DFT results

* BiCdO$_{2}$Br (P2$_{1}$/m): HSE06 theoretical least direct gap 3.90 eV
* barium antimonate (BaSb$_{2}$O$_{6}$) (P-31m): r2SCAN density 5.54 g/cm³, energy above competing phases -156 meV/atom, cohesive energy 4.73 eV/atom
* lithium borohydride (LiBH$_{4}$) (Pmn2$_{1}$): r2SCAN density 0.71 g/cm³, energy above competing phases 17 meV/atom, cohesive energy 3.21 eV/atom [expt.: LiBH4 (Pnma): density 0.666 g/cm³]
* NaLi$_{3}$F$_{4}$ (R-3m): r2SCAN formation energy -3.08 eV/atom